First-principles data

Q: What does LAK give for monoclinic As₄Ca₂HfZr (No. 10) (lattice fixed to that of Ca₂HfZrP₄)?
A: The theoretical energy band gap is 0.0 eV.